Calculated properties

We ran LDA on Mo1 Pb2 in P6₄22 and found that its unit cell volume is 192.3 Å³, its number of formula units Z is 3 and its volume per atom is 21.36 Å³.
We ran PBEsol on Ga2 Ta3 Zr1 in Fmm2 and found that its unit cell volume (Z = 4) is 411.8 Å³.
When Al1 F5 Mn1 in Immm is calculated with PBEsol, the volume of the unit cell is 170.8 Å³ and the number of atoms in the cell is 14.
When Ca1 P2 Zn2 in P3̄m1 is calculated with AM05, the cell volume V is 92.50 Å³, the number of formula units Z is 1 and the volume per atom is 18.50 Å³.
We ran PET-OMat-S (machine-learned potential) on Ga1 In2 N4 Y1 in Cm and found that its volume of the conventional unit cell is 248.5 Å³ and its number of atoms in the cell is 16.
We ran HSE12s on Hf1 N1 Zr2 in C2 and found that its cell volume V is 286.5 Å³ and its number of atoms in the cell is 16.
We ran HSEsol on Al1 Au2 Hf1 in Fm3̄m and found that its cell volume (Z = 4) is 278.6 Å³ and its volume per atom is 17.41 Å³.
When Fe1 Ni1 in C2/m is calculated with EAM (force field), the volume of the unit cell (8 atoms) is 90.36 Å³.
When Ag2 S3 in Fdd2 is calculated with LDA (remark: doubtful: it relaxed to a cell whose proportions differ from the given one's by over 8%), the conventional cell volume is 804.8 Å³ and the number of formula units Z is 8.
When SrLiAuGeS2Se2 in P1 is calculated with SevenNet-l3i5 (machine-learned potential), the volume of the unit cell (Z = 1) is 200.9 Å³.
When Ag2 Si1 in P4/nmm is calculated with LAK, the volume of the unit cell (6 atoms) is 111.8 Å³.
We ran PBE+D3(BJ) on As1 B1 In1 Sb1 in R3m and found that its unit cell volume (hexagonal axes) is 251.0 Å³ and its number of atoms in the cell is 12.
We ran r2SCAN on Ir1 Sr2 in Fm3̄m and found that its unit cell volume is 374.8 Å³ and its number of atoms in the cell is 12.
When MnTaMoIr in F-43m is calculated with PBEsol, the volume of the conventional unit cell is 236.6 Å³ and the number of formula units Z is 4.
When ScNiSn in F-43m is calculated with r2SCAN, the cell volume (Z = 4) is 231.3 Å³.
We ran MACE-MPA-0 (machine-learned potential) on PbSnTi2O6 in P4/mmm and found that its cell volume is 124.2 Å³, its number of atoms in the cell is 10 and its volume per atom is 12.42 Å³.